Simulation summary

gamma′-TiCo3 | DFT-PBEsol (remark: doubtful) | net magnetic moment: 2.38 μB/formula unit
Ba15SrMn8I48 (space group P1) | r2SCAN+U+rVV10 (remark: the magnetic order is undecided) | net moment per formula unit: 10.00 μB
CsBi2CuS4 (space group Cmcm, orthorhombic) | DFT (r2SCAN) | magnetic moment per formula unit: 0.00 μB
Ti2TaRe (space group I4/mmm) | BEEF-vdW | magnetic moment per formula unit: 0.00 μB
Gd2O2Te (space group I4/mmm, tetragonal) | EV93 (remark: other calculations of this phase find no net moment) | magnetic moment per formula unit: 14.0 μB
GdLuO2(O2) (space group Cm, monoclinic) | DFT (r2SCAN) | net moment per formula unit: 0.00 μB
AlTaCo6 (space group P4/mmm, tetragonal) | DFT (LDA) (remark: another spin order may be lower) | magnetic moment: 1.37 μB per formula unit
Na8InGa17(N3)8N18 (space group Pm, monoclinic) | DFT (r2SCAN) | total spin moment: 0.00 μB per formula unit
Y2TlC (space group P63/mmc) | DFT (r2SCAN) | total spin moment per formula unit: 0.00 μB
VSnSSe3 (space group P3m1, trigonal) | DFT (LDA) (remark: another spin order may be lower) | net magnetic moment: 0.99 μB per formula unit
Na2CaVF7 (space group Imma, orthorhombic) | PBE+U (remark: another spin order may be lower) | magnetic moment per formula unit: 2.00 μB
Cs2CrV2O8 (space group Pba2, orthorhombic) | DFT (r2SCAN) (remark: another spin order may be lower) | total magnetic moment per formula unit: 2.00 μB
PtSiSb (space group Pbca, orthorhombic) | r2SCAN+rVV10 | net magnetic moment: 0.00 μB per formula unit
LaAgZn3 (space group Cmcm, orthorhombic) | DFT (r2SCAN) | total spin moment: 0.00 μB/formula unit
FeIr3Pd3 (space group Cm) | DFT (r2SCAN) (remark: not the ground state) | net magnetic moment: 4.24 μB/formula unit
K2MnGeTe4 (space group I-42m, tetragonal) | r2SCAN+rVV10 | total magnetic moment: 0.00 μB per formula unit
Li2Mn2TiSe6 (space group P-31m) | DFT (r2SCAN) (remark: another spin order may be lower) | magnetic moment per formula unit: 8.00 μB
In2Zr8N9 (space group R-3m, rhombohedral) | DFT (r2SCAN) | total magnetic moment per formula unit: 0.00 μB
Cr2Mn3B2 (space group C2/c, monoclinic) | DFT-PBE | magnetic moment: 0.00 μB per formula unit
Fe2Cr3O12 (space group P2_1/c, monoclinic) | r2SCAN+U | net moment: 0.00 μB per formula unit
SrRh2P2 (space group I4/mmm, tetragonal) | DFT (r2SCAN) | net magnetic moment: 0.00 μB per formula unit
CoAl2 (space group Pnma, orthorhombic) | DFT (r2SCAN) (remark: the magnetic order is undecided) | net moment per formula unit: 0.4 μB
Fe3Co4Zn (space group P4/mbm, tetragonal) | DFT (r2SCAN) | net moment per formula unit: 15.06 μB
PdAl31O48 (space group R3, rhombohedral) | DFT (r2SCAN) (remark: the magnetic order is undecided) | net moment: 1.00 μB/formula unit